Calculated properties

Sr2Sn3Ge [Pmm2]
functional: r2SCAN meta-GGA
average Sr Bader charge: 1.39 e
average Sn Bader charge: -0.64 e
average Ge Bader charge: -0.88 e

Ba2Ga5Ge3 [Ibam]
functional: r2SCAN meta-GGA
average Ba Bader charge: 1.26 e
average Ga Bader charge: -0.11 e
average Ge Bader charge: -0.67 e

Zr2Fe3Co [R-3m]
functional: r2SCAN meta-GGA
average Zr Bader charge: 1.34 e
average Fe Bader charge: -0.59 e
average Co Bader charge: -0.89 e

Mn2Sb3Te [Pm]
functional: r2SCAN meta-GGA
average Mn Bader charge: 0.69 e
average Sb Bader charge: -0.27 e
average Te Bader charge: -0.57 e

potassium hexachlorotantalate(V) (KTaCl6) [C2/c]
functional: r2SCAN+rVV10
average K Bader charge: 0.90 e
average Ta Bader charge: 2.62 e
average Cl Bader charge: -0.59 e

Fe7Pd6 [Pbam]
functional: r2SCAN meta-GGA
average Fe Bader charge: 0.34 e
average Pd Bader charge: -0.40 e

ZrVCo2 [Pnma]
functional: r2SCAN meta-GGA
average Zr Bader charge: 1.45 e
average V Bader charge: 0.74 e
average Co Bader charge: -1.10 e

MnAm2SbO7 [Imma]
functional: r2SCAN+U
average Mn Bader charge: 1.79 e
average Am Bader charge: 2.13 e
average Sb Bader charge: 3.04 e
average O Bader charge: -1.30 e